Simulation summary

WNiP (P-62m) by r2SCAN meta-GGA -> electrical resistivity along the a axis at 300 K 100 micro-ohm cm, electrical resistivity along the c axis at 300 K 110 micro-ohm cm
Ta2AlC MAX phase (P63/mmc) by r2SCAN meta-GGA -> electrical resistivity along the a axis at 300 K 9.7 micro-ohm cm, electrical resistivity along the c axis at 300 K 53 micro-ohm cm [measured: resistivity = 23 μΩ cm (273 K), resistivity = 25.6 μΩ cm (ceramic)]
Ba3Sc2Cr2As2O5 (I4/mmm) by DFT (PBEsol) -> electrical resistivity along the a axis at 300 K 190 micro-ohm cm, electrical resistivity along the c axis at 300 K 22000 micro-ohm cm
Pd5Al (Pnma) by DFT (PBEsol) -> electrical resistivity along the a axis at 300 K 10 micro-ohm cm, 300 K resistivity in the b direction 8.9 micro-ohm cm, electrical resistivity along the c axis at 300 K 8.8 micro-ohm cm
Ni2SbTe2 (P63/mmc) by PBEsol+SOC -> electrical resistivity along the a axis at 300 K 18 micro-ohm cm, electrical resistivity along the c axis at 300 K 34 micro-ohm cm
CrB-type niobium monoboride by r2SCAN meta-GGA -> electrical resistivity along the a axis at 300 K 13 micro-ohm cm, 300 K resistivity in the b direction 8.9 micro-ohm cm, electrical resistivity along the c axis at 300 K 8.4 micro-ohm cm [measured: resistivity = 64.5 μΩ cm (CrB type, ceramic, hot-pressed), resistivity = 65 μΩ cm (approximate)]
Tm2Cu2In (P4/mbm) by r2SCAN meta-GGA -> electrical resistivity along the a axis at 300 K 53 micro-ohm cm, electrical resistivity along the c axis at 300 K 25 micro-ohm cm
Sr3Al2Sn2 (Immm) by PBEsol+SOC -> electrical resistivity along the a axis at 300 K 36 micro-ohm cm, 300 K resistivity in the b direction 54 micro-ohm cm, electrical resistivity along the c axis at 300 K 310 micro-ohm cm